Formula; Space group; System; Theory; Result
strontium thiogallate; Cccm, orthorhombic; neutral Ga vacancy, Ga-rich; r2SCAN; "unrelaxed formation energy 5.86 eV; change of net moment 1 μB"
Ca8Al3; P-1; neutral Ca vacancy, site 2i at 0.27 0.15 0.8, Ca-rich; r2SCAN; unrelaxed formation energy 1.30 eV
Na2Th(PO4)2; C2/c; neutral P vacancy, site 8f at 0.18 0.31 0.15, P-rich; r2SCAN; "unrelaxed formation energy 16.47 eV; change of net moment 1 μB"
Ti8ON7; Fm-3m; neutral N vacancy, site 24d at 0 0.25 0.25, N-rich; r2SCAN; "unrelaxed formation energy 3.44 eV; change of net moment 0.0 μB"
gittinsite (CaZrSi₂O₇); -; neutral O vacancy, Wyckoff position 2b (0, 0.23, 0.5), in the O-rich limit; r2SCAN; "unrelaxed formation energy 6.74 eV; change of net moment 0.0 μB"
melilite-type Sr₂CuSi₂O₇; -; neutral O vacancy, 8f position, fractional coordinates 0.08, 0.19, 0.82, oxygen-rich environment; r2SCAN; unrelaxed formation energy 5.52 eV
PdTe2; P-3m1; neutral Te vacancy, Te-rich; r2SCAN+rVV10; "unrelaxed formation energy 1.62 eV; change of net moment 0.0 μB"
ordered Ga₀.₅Al₀.₅Sb; P4̄m2, tetragonal; neutral Sb vacancy, Sb-rich; r2SCAN+rVV10; unrelaxed formation energy 4.16 eV
SrMgIn3; I-4m2; neutral Mg vacancy, Mg-rich; r2SCAN; unrelaxed formation energy 1.04 eV
Sc₃NiSi₃ (scandium nickel silicide); C2/m, monoclinic; neutral Si vacancy, 4i site at (0.38, 0, 0.92), Si-rich conditions; r2SCAN; unrelaxed formation energy 2.69 eV
V₅Ge₃ (vanadium germanide); P6₃/mcm, hexagonal; neutral Ge vacancy, Ge-rich; r2SCAN; "unrelaxed formation energy 3.62 eV; change of net moment -0.2 μB"
TiGeTe₆; C2/m, monoclinic; neutral Te vacancy, 4i site at (0.35, 0, 0.98), Te-rich conditions; r2SCAN+rVV10; "unrelaxed formation energy 0.89 eV; change of net moment 0.0 μB"
Ti₃C₂N; Immm, orthorhombic; neutral N vacancy, N-rich; r2SCAN; "unrelaxed formation energy 3.56 eV; change of net moment 0.0 μB"
alpha-barium hexafluorozirconate; -; neutral F vacancy, Wyckoff 4e, x = 0.43, y = 0.6, z = 0.86, fluorine-rich growth conditions; r2SCAN; "unrelaxed formation energy 6.38 eV; change of net moment 1 μB"
Ba₃Sb₂O; Pbam, orthorhombic; neutral Ba vacancy, 4g (0.03, 0.17, 0), barium-rich growth; r2SCAN+rVV10; "unrelaxed formation energy 5.21 eV; change of net moment 0.0 μB"
SrGa4O7; C2/c; neutral Ga vacancy, site 8f at 0.12 0.44 0.76, Ga-rich; r2SCAN; "unrelaxed formation energy 10.64 eV; change of net moment 1 μB"
intermetallic Zr₄Al₃; P6/mmm, hexagonal; neutral Zr vacancy, Wyckoff 2e, x = 0, y = 0, z = 0.24, zirconium-rich growth conditions; r2SCAN; unrelaxed formation energy 3.18 eV
Ca2RuIrO6; C2/m; neutral O vacancy, site 4i at 0.37 0 0.45, O-rich; r2SCAN; "unrelaxed formation energy 3.96 eV; change of net moment 0.0 μB"
Pm2Ni3OsGe4; P-4m2; neutral Ge vacancy, site 1c at 0.5 0.5 0.5, Ge-rich; r2SCAN; "unrelaxed formation energy 1.92 eV; change of net moment without 4f moments 0.0 μB"
Ta₉VO₂₅ (tantalum vanadium oxide); I4̄, tetragonal; neutral Ta vacancy, 8g (0.12, 0.68, 1.0), tantalum-rich growth; r2SCAN; "unrelaxed formation energy 20.01 eV; change of net moment 1 μB"
six-layer hexagonal barium ruthenate; -; neutral Ba vacancy, 4f position, fractional coordinates 1/3, 2/3, 0.09, barium-rich environment; r2SCAN; "unrelaxed formation energy 6.92 eV; change of net moment 2 μB"
YIrGe2; Immm; neutral Ir vacancy, Ir-rich; r2SCAN; "unrelaxed formation energy 2.74 eV; change of net moment 0.0 μB"
Y₄Fe₃B₆ (yttrium iron boride); C2/m, monoclinic; neutral Fe vacancy, lattice site 2a (0 0 0), μ_Fe at the Fe-rich limit; r2SCAN; "unrelaxed formation energy 1.51 eV; change of net moment 2.1 μB"
ordered ZnSe₀.₈₇₅S₀.₁₂₅; F4̄3m, cubic; neutral S vacancy, S-rich; r2SCAN; "unrelaxed formation energy 4.61 eV; change of net moment 0.0 μB"